Computed values

hexagonal close-packed Lu (101̄0) on an orthorhombic Ag₃PS₄ (110) substrate / r2SCAN+rVV10 / shortest distance across the interface 2.53 angstrom / interfacial dipole energy -1.11 eV
tetragonal Ga₂AsP (001) [zincblende (100)] on a cubic ZnSe (100) substrate, coincidence cell 2 / r2SCAN+rVV10 / minimum film–substrate interatomic distance 2.32 angstrom
body-centered cubic Mo (100) on an orthorhombic Sr₃GeO (010) substrate / r2SCAN+rVV10 / shortest distance across the interface 1.94 angstrom / interfacial dipole energy 1.65 eV
R-3m PtCoO2(11-20) on Pnma SnSe(100) / r2SCAN+rVV10 / shortest distance across the interface 2.29 angstrom / interfacial dipole energy 0.66 eV
hexagonal V₂AlC (0001) on a B1 MgO (100) substrate / r2SCAN+rVV10 / shortest distance across the interface 2.44 angstrom / interfacial dipole energy 2.63 eV
cubic RuAl (100) on a cubic CrN (100) substrate / r2SCAN+rVV10 / shortest distance across the interface 2.02 angstrom / interfacial dipole energy 0.70 eV
tetragonal NbPd₃ (112) on a cubic C (110) substrate, coincidence cell 2 / r2SCAN+rVV10 / shortest distance across the interface 2.09 angstrom
hexagonal Ti (0001) on an ε-GaSe (0001) substrate / r2SCAN+rVV10 / shortest distance across the interface 2.37 angstrom / interfacial dipole energy -0.53 eV